Computed values

KP (P212121) was studied in r2SCAN+SOC, where its Seebeck coefficient α at 900 K without doping equals -351 μV/K. Within r2SCAN meta-GGA, CrW (#74) is found to have a L* (CIELAB colour) of 81, a colour parameter a* of 1, a CIELAB b* of -1 and a colour coordinate C* (CIELAB) of 1.